1. MgLi2SiS4 (space group I-42m, #121): hybrid DFT (HSE06) unit cell volume 318.6 Å³, number of formula units Z 2
2. V2Te3 (space group C2/m, #12): r2SCAN+rVV10 unit cell volume 488.6 Å³, number of formula units Z 4